| Compound | Functional | Result |
|---|---|---|
| Fm-3m ThN(100) on F-43m ZnS(100), fit 2 | r2SCAN+rVV10 | shortest film–substrate distance 2.08 Å; interface dipole potential -1.05 eV |
| Zr(0001) on a La₂Si₂O₇(011) substrate | r2SCAN+rVV10 | shortest film–substrate distance 2.13 Å; interface dipole potential 3.67 eV |
| HfH₂(112) on a HfSiO₄(110) substrate, coincidence cell 2 | r2SCAN+rVV10 | shortest film–substrate distance 2.16 Å; interface dipole potential -0.548 eV |
| TbZn(111) on a Sb₂Te₃(0001) substrate | r2SCAN+rVV10 | shortest film–substrate distance 2.59 Å; interface dipole potential -1.97 eV |
| P4/mmm FeNi(101) on P63/mmc Al5C3N(0001) | r2SCAN+rVV10 | shortest film–substrate distance 2.20 Å; interface dipole potential 1.69 eV |
| CoPt(101) on a BeO(10-10) substrate | r2SCAN+rVV10 | shortest film–substrate distance 2.00 Å; interface dipole potential 0.994 eV |
| Mo₂C(010) on a TiO₂(110) (P4₂/mnm) substrate, coincidence cell 2 | r2SCAN+rVV10 | shortest film–substrate distance 1.98 Å; interface dipole potential -0.739 eV |
| ZrNi₃(0001) on a WSe₂(0001) substrate | r2SCAN+rVV10 | shortest film–substrate distance 2.44 Å; interface dipole potential 0.342 eV |
| TiAl(101) on an ilmenite-type CaSnO₃(0001) substrate | r2SCAN+rVV10 | shortest film–substrate distance 2.13 Å; interface dipole potential 4.30 eV |
| Os(10-10) on a Ba₂SnO₄(001) substrate | r2SCAN+rVV10 | shortest film–substrate distance 2.17 Å; interface dipole potential 4.05 eV |
| Pt(110) on an AgGaS₂(101) substrate | r2SCAN+rVV10 | shortest film–substrate distance 2.24 Å; interface dipole potential -0.20 eV |
| Cu(110) on a Sr₃SiO(100) substrate | r2SCAN+rVV10 | shortest film–substrate distance 2.41 Å; interface dipole potential 2.45 eV |
| I4/mmm WSi2(110) on R-3m Bi2Te3(0001) | r2SCAN+rVV10 | shortest film–substrate distance 2.76 Å |
| CoGe(001) on a NiSb₂(110) substrate | r2SCAN+rVV10 | shortest film–substrate distance 2.40 Å |
| BaMoO₃(110) on a CdSnP₂(110) substrate | r2SCAN+rVV10 | shortest film–substrate distance 2.08 Å; interface dipole potential -0.95 eV |
| Pmmn CuTe(001) on Cmc21 Gd3GaO6(110) | r2SCAN+rVV10 | shortest film–substrate distance 2.94 Å; interface dipole potential 0.23 eV |